First-principles data

With r2SCAN+rVV10, we obtain for V18Te17 [P-6m2] a cell volume V (35 atoms) of 800.5 Å³.